Computed values

Calculations on the orthorhombic barium lanthanum selenide Ba2La2Se5(201) surface (space group Cmce) (La termination above BaSe2, from the bulk band edges) with HSE yield a surface electron affinity of 2.33 eV.
With r2SCANh, we obtain for Si2Se (space group Cmcm) a calculated least direct gap of 0.59 eV and a density of 3.18 g/cm³.
Calculations on rhombohedral sodium indium iridium sulfide Na4InIr3S8 (space group R-3m) with r²SCAN yield a band centre from the valence band top (filled shells, S 3p) of -3.42 eV.
With rVV10, we obtain for rhombohedral Bi4SeTe5 (space group R-3m) (uniaxial strain ∥ [1-100]: +0.8%) a lowest optical phonon at the zone centre (negative if imaginary) of 17.59 cm⁻¹.